Calculated properties

| Formula | Space group | Functional | Mean imaginary dielectric constant ε₂ due to interband transitions at wavelengths of 800 to 2500 nm |
|---|---|---|---|
| SrRuRhSb$_{2}$ | I$\bar{4}$m2 | r2SCAN | 23 |
| Sc$_{4}$Rh$_{2}$Pt | R$\bar{3}$m | r2SCAN | 28 |